{"compound": "NaU₂O₂Br₆", "space_group": "Immm", "method": "r²SCAN+rVV10", "electron DOS effective mass [m0]": 12, "effective density of states in the conduction band at 300 K [cm⁻³]": 1.1e+21, "gap to the next-higher conduction band in the same spin channel [eV]": 0.52, "m*_DOS,h [m0]": 16, "hole effective density of states (Nv) at 300 K [cm⁻³]": 1.7e+21, "VB1–VB2 splitting in the spin channel of the VBM [eV]": 0.53}